Calculated properties

DFT-r2SCAN run on B₂GaMo₂Ru₅ (P4/mbm) finished: volume of the unit cell = 247.8 Å³, number of atoms in the cell = 20
DFT-PBEsol run on FeCo3B4 (Cm) finished: volume of the unit cell = 121.5 Å³, number of formula units Z = 2, volume per atom = 7.591 Å³